Simulation summary

r2SCAN+rVV10 run on GaSiO3 in I41/a finished: cell volume (Z = 32) = 2416 Å³